K1 Pt2 Te3 (R-3m); r2SCAN+rVV10; mean Bader basin volume (K) 22.2 Å³; mean Bader basin volume (Pt) 24.4 Å³; mean Bader basin volume (Te) 35.0 Å³
Cr6GaSi (Pm-3); r2SCAN meta-GGA; mean Bader basin volume (Cr) 11.5 Å³; mean Bader basin volume (Ga) 14.7 Å³; mean Bader basin volume (Si) 15.7 Å³
Br6 Na1 Sr1 Y1 (P-31c); r2SCAN+rVV10; mean Bader basin volume (Na) 10.1 Å³; mean Bader basin volume (Sr) 19.4 Å³; mean Bader basin volume (Y) 14.7 Å³; mean Bader basin volume (Br) 42.2 Å³
La2ZnN2 (I4/mmm); r2SCAN meta-GGA; mean Bader basin volume (La) 20.7 Å³; mean Bader basin volume (Zn) 19.4 Å³; mean Bader basin volume (N) 14.7 Å³
CaCo3Ga2 (P6/mmm); r2SCAN meta-GGA; mean Bader basin volume (Ca) 12.8 Å³; mean Bader basin volume (Co) 15.6 Å³; mean Bader basin volume (Ga) 15.6 Å³
Ni3 Zn1 (C2/m); r2SCAN meta-GGA; mean Bader basin volume (Ni) 11.1 Å³; mean Bader basin volume (Zn) 10.7 Å³
Mo1 Nb1 W6 (Cmmm); r2SCAN meta-GGA; mean Bader basin volume (Nb) 13.3 Å³; mean Bader basin volume (W) 16.7 Å³; mean Bader basin volume (Mo) 15.1 Å³
F5 Pd1 Ru1 (P-1); r2SCAN meta-GGA; mean Bader basin volume (Pd) 17.4 Å³; mean Bader basin volume (Ru) 11.6 Å³; mean Bader basin volume (F) 13.6 Å³
Cu3Ga (I4/mmm); r2SCAN meta-GGA; mean Bader basin volume (Cu) 11.9 Å³; mean Bader basin volume (Ga) 12.8 Å³
B1 In1 Ti3 (Pm-3m); r2SCAN meta-GGA; mean Bader basin volume (Ti) 11.6 Å³; mean Bader basin volume (In) 29.5 Å³; mean Bader basin volume (B) 16.4 Å³
C3 N1 S4 Y8 (R-3m); r2SCAN meta-GGA; mean Bader basin volume (Y) 14.2 Å³; mean Bader basin volume (C) 20.6 Å³; mean Bader basin volume (N) 18.3 Å³; mean Bader basin volume (S) 26.1 Å³
Ni9 Sb2 Sn1 (P4/mmm); r2SCAN meta-GGA; mean Bader basin volume (Ni) 11.5 Å³; mean Bader basin volume (Sn) 14.9 Å³; mean Bader basin volume (Sb) 16.1 Å³